{"formula": "Ca2HfGeO6", "sg": "P4/mmm", "xc": "CHGNet 0.3.0 (machine-learned potential)", "unit-cell volume [Å³]": 124.3, "number of formula units Z": 1, "volume per atom [Å³]": 12.43}
{"formula": "La3Ni2S6", "sg": "I4/mmm", "xc": "r2SCAN", "unit-cell volume [Å³]": 483.1, "number of formula units Z": 2}
{"formula": "Y2In2Ga3AlN8", "sg": "Pm", "xc": "PBE", "unit-cell volume [Å³]": 228.5, "number of atoms in the cell": 16}
{"formula": "In3AlAs3P", "sg": "Pmm2", "xc": "PBEsol", "unit-cell volume [Å³]": 207.7, "number of formula units Z": 1, "volume per atom [Å³]": 25.96}
{"formula": "MgTi2C", "sg": "R-3m", "xc": "PBEsol", "unit-cell volume (hexagonal axes) [Å³]": 180.3, "number of formula units Z": 3, "volume per atom [Å³]": 15.02}
{"formula": "SrNa", "sg": "Pm-3m", "xc": "PET-OMat-S (machine-learned potential)", "unit-cell volume (Z = 1) [Å³]": 91.25}
{"formula": "Ag2Ga2S3Te", "sg": "P3m1", "xc": "rVV10", "unit-cell volume [Å³]": 198.3, "number of formula units Z": 1}
{"formula": "HPO3", "sg": "C2221", "xc": "r2SCAN+D4", "unit-cell volume [Å³]": 215.2, "number of atoms in the cell": 20, "volume per atom [Å³]": 10.76}